Calculated properties

Ce1 K2 Se4 Sr1 (P2/m) (evaluated at temperature T = 300 K) was studied in r2SCAN+rVV10, where its percentage ratio of third-order to harmonic forces under classical thermal sampling equals 21, its percentage of the inverse lifetime of heat-carrying phonons due to four-phonon collisions equals 14 and its tunnelling contribution as a percentage of thermal conductivity equals 5.

Within r2SCAN meta-GGA, H2 O8 Se2 Zn1 (P2_1/c) (evaluated at temperature T = 300 K) is found to have a percentage ratio of third-order to harmonic forces under classical thermal sampling of 17.